First-principles data

r2SCAN predicts that Ti8C4N3 [C2/m] has a plasma frequency ω_p of 3.55 eV, a r.m.s. Fermi speed of 4.17 ×10⁵ m/s, a ρ_0λ product of 17.7 ×10⁻¹⁶ Ω m², an ω_p,min of 3.31 eV, a maximum plasma frequency of 3.85 eV and a resistivity × MFP along the best axis of 15.9 ×10⁻¹⁶ Ω m². r2SCAN+rVV10 predicts that RbTl2ZrI8 [P-1] has a plasma frequency ω_p of 2.07 eV, a r.m.s. Fermi speed of 12.5 ×10⁵ m/s, a ρ_0λ product of 142 ×10⁻¹⁶ Ω m², an ω_p,min of 0.03 eV, a maximum plasma frequency of 3.59 eV and a resistivity × MFP along the best axis of 47.3 ×10⁻¹⁶ Ω m². r2SCAN predicts that Ta3NbPt [P21/m] has a plasma frequency ω_p of 4.14 eV, a r.m.s. Fermi speed of 4.24 ×10⁵ m/s, a ρ_0λ product of 13.2 ×10⁻¹⁶ Ω m², an ω_p,min of 3.42 eV, a maximum plasma frequency of 4.89 eV and a resistivity × MFP along the best axis of 9.78 ×10⁻¹⁶ Ω m². r2SCAN predicts that CoPdIn2 [P4/mmm] has a plasma frequency ω_p of 6.17 eV, a r.m.s. Fermi speed of 8.08 ×10⁵ m/s, a ρ_0λ product of 11.8 ×10⁻¹⁶ Ω m², an ω_p,min of 5.36 eV, a maximum plasma frequency of 6.53 eV and a resistivity × MFP along the best axis of 9.93 ×10⁻¹⁶ Ω m². r2SCAN gives hexagonal diamond Sn [P63/mmc] a plasma frequency ω_p of 0.53 eV, a r.m.s. Fermi speed of 4.12 ×10⁵ m/s, a ρ_0λ product of 827 ×10⁻¹⁶ Ω m², an ω_p,min of 0.30 eV, a maximum plasma frequency of 0.62 eV and a resistivity × MFP along the best axis of 657 ×10⁻¹⁶ Ω m². r2SCAN gives La2CoNi3As4 [P-4m2] a plasma frequency ω_p of 3.23 eV, a r.m.s. Fermi speed of 5.31 ×10⁵ m/s, a ρ_0λ product of 26.4 ×10⁻¹⁶ Ω m², an ω_p,min of 2.47 eV, a maximum plasma frequency of 3.56 eV and a resistivity × MFP along the best axis of 21.8 ×10⁻¹⁶ Ω m². r2SCAN gives Ca2Ni3GaGe4 [P-4m2] a plasma frequency ω_p of 4.88 eV, a r.m.s. Fermi speed of 6.27 ×10⁵ m/s, a ρ_0λ product of 13.2 ×10⁻¹⁶ Ω m², an ω_p,min of 3.92 eV, a maximum plasma frequency of 5.30 eV and a resistivity × MFP along the best axis of 11.4 ×10⁻¹⁶ Ω m². r2SCAN gives Sc3Rh2Ge3 [Cmcm] a plasma frequency ω_p of 2.37 eV, a r.m.s. Fermi speed of 2.86 ×10⁵ m/s, a ρ_0λ product of 26.6 ×10⁻¹⁶ Ω m², an ω_p,min of 1.82 eV, a maximum plasma frequency of 2.90 eV and a resistivity × MFP along the best axis of 19.4 ×10⁻¹⁶ Ω m². r2SCAN+rVV10 predicts that Sr3In4Bi4 [Immm] has a plasma frequency ω_p of 3.20 eV, a r.m.s. Fermi speed of 7.11 ×10⁵ m/s, a ρ_0λ product of 36.9 ×10⁻¹⁶ Ω m², an ω_p,min of 2.50 eV, a maximum plasma frequency of 3.57 eV and a resistivity × MFP along the best axis of 30.3 ×10⁻¹⁶ Ω m². r2SCAN gives Y2Co2GeSiC [Cm] a plasma frequency ω_p of 2.86 eV, a r.m.s. Fermi speed of 3.14 ×10⁵ m/s, a ρ_0λ product of 19.9 ×10⁻¹⁶ Ω m², an ω_p,min of 2.10 eV, a maximum plasma frequency of 3.33 eV and a resistivity × MFP along the best axis of 14.9 ×10⁻¹⁶ Ω m². r2SCAN gives Cs4Au3As [Pmm2] a plasma frequency ω_p of 0.36 eV, a r.m.s. Fermi speed of 1.51 ×10⁵ m/s, a ρ_0λ product of 672 ×10⁻¹⁶ Ω m², an ω_p,min of 0.20 eV, a maximum plasma frequency of 0.48 eV and a resistivity × MFP along the best axis of 349 ×10⁻¹⁶ Ω m². r2SCAN gives HfFeCo2 [R-3m] a plasma frequency ω_p of 2.68 eV, a r.m.s. Fermi speed of 2.05 ×10⁵ m/s, a ρ_0λ product of 17.2 ×10⁻¹⁶ Ω m², an ω_p,min of 2.60 eV, a maximum plasma frequency of 2.83 eV and a resistivity × MFP along the best axis of 15.5 ×10⁻¹⁶ Ω m². r2SCAN gives Y3IrPdAl2Sn2 [Amm2] a plasma frequency ω_p of 3.03 eV, a r.m.s. Fermi speed of 4.29 ×10⁵ m/s, a ρ_0λ product of 24.6 ×10⁻¹⁶ Ω m², an ω_p,min of 2.74 eV, a maximum plasma frequency of 3.50 eV and a resistivity × MFP along the best axis of 17.9 ×10⁻¹⁶ Ω m². r2SCAN predicts that Ti5As3 [Pnma] has a plasma frequency ω_p of 1.63 eV, a r.m.s. Fermi speed of 1.49 ×10⁵ m/s, a ρ_0λ product of 30.1 ×10⁻¹⁶ Ω m², an ω_p,min of 1.62 eV, a maximum plasma frequency of 1.64 eV and a resistivity × MFP along the best axis of 28.1 ×10⁻¹⁶ Ω m². r2SCAN predicts that BaMg3Pt2 [C2/m] has a plasma frequency ω_p of 3.01 eV, a r.m.s. Fermi speed of 4.96 ×10⁵ m/s, a ρ_0λ product of 29.1 ×10⁻¹⁶ Ω m², an ω_p,min of 2.29 eV, a maximum plasma frequency of 3.49 eV and a resistivity × MFP along the best axis of 22.1 ×10⁻¹⁶ Ω m². r2SCAN predicts that La14YMg [Amm2] has a plasma frequency ω_p of 1.64 eV, a r.m.s. Fermi speed of 1.74 ×10⁵ m/s, a ρ_0λ product of 34.7 ×10⁻¹⁶ Ω m², an ω_p,min of 1.49 eV, a maximum plasma frequency of 1.90 eV and a resistivity × MFP along the best axis of 27.7 ×10⁻¹⁶ Ω m². r2SCAN predicts that V2Fe2Co [Cmcm] has a plasma frequency ω_p of 3.73 eV, a r.m.s. Fermi speed of 2.69 ×10⁵ m/s, a ρ_0λ product of 10.3 ×10⁻¹⁶ Ω m², an ω_p,min of 3.16 eV, a maximum plasma frequency of 4.18 eV and a resistivity × MFP along the best axis of 8.33 ×10⁻¹⁶ Ω m². r2SCAN+rVV10 gives Cs3Ru2As3 [P21/m] a plasma frequency ω_p of 1.62 eV, a r.m.s. Fermi speed of 2.07 ×10⁵ m/s, a ρ_0λ product of 41.5 ×10⁻¹⁶ Ω m², an ω_p,min of 0.98 eV, a maximum plasma frequency of 2.28 eV and a resistivity × MFP along the best axis of 22.4 ×10⁻¹⁶ Ω m². r2SCAN+rVV10 predicts that La2Y2O [P4/mmm] has a plasma frequency ω_p of 3.84 eV, a r.m.s. Fermi speed of 4.60 ×10⁵ m/s, a ρ_0λ product of 15.8 ×10⁻¹⁶ Ω m², an ω_p,min of 3.84 eV, a maximum plasma frequency of 3.84 eV and a resistivity × MFP along the best axis of 15.4 ×10⁻¹⁶ Ω m². r2SCAN predicts that Zr2RhIr3Si4 [P-4m2] has a plasma frequency ω_p of 3.71 eV, a r.m.s. Fermi speed of 3.99 ×10⁵ m/s, a ρ_0λ product of 16.0 ×10⁻¹⁶ Ω m², an ω_p,min of 2.50 eV, a maximum plasma frequency of 4.19 eV and a resistivity × MFP along the best axis of 13.2 ×10⁻¹⁶ Ω m². r2SCAN predicts that IrIn6Ge2 [P-62m] has a plasma frequency ω_p of 4.79 eV, a r.m.s. Fermi speed of 8.17 ×10⁵ m/s, a ρ_0λ product of 18.4 ×10⁻¹⁶ Ω m², an ω_p,min of 4.24 eV, a maximum plasma frequency of 5.73 eV and a resistivity × MFP along the best axis of 13.4 ×10⁻¹⁶ Ω m². r2SCAN predicts that Sr2IrPt3Ga4 [P-4m2] has a plasma frequency ω_p of 3.98 eV, a r.m.s. Fermi speed of 5.72 ×10⁵ m/s, a ρ_0λ product of 18.6 ×10⁻¹⁶ Ω m², an ω_p,min of 3.22 eV, a maximum plasma frequency of 4.31 eV and a resistivity × MFP along the best axis of 15.4 ×10⁻¹⁶ Ω m². r2SCAN predicts that ScZr3Al8 [R3m] has a plasma frequency ω_p of 2.01 eV, a r.m.s. Fermi speed of 2.40 ×10⁵ m/s, a ρ_0λ product of 33.0 ×10⁻¹⁶ Ω m², an ω_p,min of 1.97 eV, a maximum plasma frequency of 2.09 eV and a resistivity × MFP along the best axis of 32.0 ×10⁻¹⁶ Ω m². r2SCAN predicts that SrMg3Ag9 [C2/m] has a plasma frequency ω_p of 5.59 eV, a r.m.s. Fermi speed of 8.57 ×10⁵ m/s, a ρ_0λ product of 14.1 ×10⁻¹⁶ Ω m², an ω_p,min of 5.39 eV, a maximum plasma frequency of 5.75 eV and a resistivity × MFP along the best axis of 13.5 ×10⁻¹⁶ Ω m².